First-principles data

Crystal  Space group  Case  Method  Sommerfeld parameter γ [mJ/(mol K²)]
RhCoZnAl(1 1 0) surface  F-43m, #216  4.1 Å thick film  PBEsol+DMFT  74.88
Co₂Pt(1 1 0) surface  I4/mmm, #139  9.3 Å thick film  PBEsol+DMFT  64.26
Ta₃Mo₂  I4/mmm, #139  -  PBEsol+DMFT  11.205
WPt2Ni  -  (100) film, about 10 Å thick ({110} on the underlying tetragonal axes), with Pd for the outermost Ni  PBEsol+DMFT  6.328
PtPdNi₂Si₂  P4mm, #99  -  PBEsol+DMFT  2.088
ZrTi₄Co(1 1 0) surface  P4/mmm, #123  8.4 Å thick film  PBEsol+DMFT  25.044
CoGe₂  Cmce, #64  -  PBEsol+DMFT  3.297
Co₃PtN  Pm-3m, #221  -  PBEsol+DMFT  92.35
Fe₄ZnGa₃  R-3m, #166  ε_[1-100] = -0.8%, uniaxial  PBEsol+DMFT  75.296
Pd₅CuP  P4/mmm, #123  -  PBEsol+DMFT  7.770
RuAl₇  P4/mmm, #123  -  PBEsol+DMFT  7.728
Ta4CoSi  I422  -1.6% uniaxial strain along [110]  PBEsol+DMFT  15.246